CuHg$_2$AlSe$_4$ [#82] / r²SCAN+rVV10 with HSE06 band edges / p-type doping limit above the VBM 0.18 eV / n-type pinning energy below the conduction band minimum -0.04 eV
AgAlSeS [#9] / r²SCAN with HSE06 band edges / p-type doping limit above the VBM 0.02 eV / n-type pinning energy below the conduction band minimum 0.96 eV
ferroelectric orthorhombic HfO$_2$ / r²SCAN with HSE06 band edges / p-type doping limit above the VBM 0.96 eV / n-type pinning energy below the conduction band minimum 0.37 eV
M-type LuTaO$_4$ / r²SCAN with HSE06 band edges (remark: only lower bounds) / p-type doping limit above the VBM 1.28 eV / n-type pinning energy below the conduction band minimum 0.57 eV
Ag$_2$MgSiS$_4$ [#82] / r²SCAN with HSE06 band edges / p-type doping limit above the VBM 0.39 eV / n-type pinning energy below the conduction band minimum 1.39 eV
cubic Si$_3$N$_4$ / r²SCAN with HSE06 band edges / p-type doping limit above the VBM 0.60 eV / n-type pinning energy below the conduction band minimum -0.01 eV
Ba$_3$ZnON$_2$ [#123] / r²SCAN with HSE06 band edges / p-type doping limit above the VBM 0.88 eV / n-type pinning energy below the conduction band minimum 0.12 eV
Cd$_4$Te$_3$Se [#25] / r²SCAN+rVV10 with HSE06 band edges / p-type doping limit above the VBM -0.23 eV / n-type pinning energy below the conduction band minimum -0.48 eV
Cu2CdSiSeS3 [Cm] / r²SCAN with HSE06 band edges / p-type doping limit above the VBM 0.20 eV / n-type pinning energy below the conduction band minimum 0.94 eV
β-CdP2 [P43212] / r²SCAN with HSE06 band edges / p-type doping limit above the VBM -0.33 eV / n-type pinning energy below the conduction band minimum 0.00 eV
NaErO$_2$ [#15] / r²SCAN with HSE06 band edges / p-type doping limit above the VBM 0.94 eV / n-type pinning energy below the conduction band minimum 1.16 eV
stannite Cu$_2$CdSnS$_4$ / r²SCAN with HSE06 band edges / p-type doping limit above the VBM 0.20 eV / n-type pinning energy below the conduction band minimum 0.22 eV
CuAu-I GaAlAs$_2$ / r²SCAN with HSE06 band edges / p-type doping limit above the VBM -0.49 eV / n-type pinning energy below the conduction band minimum -0.28 eV